Computed values

crystal, symmetry, functional, total spin moment [μB per formula unit]
Ni₆Pt₂Fe, "C2/m, no. 12", optPBE-vdW, 6.84
IrThLu, "Pnma, no. 62", DFT (r2SCAN), 0.00
tetragonal Fe₂B, -, DFT (r2SCAN), 4.7
Zr6Pd16Ge7, Fm-3m, DFT (r2SCAN), 0.00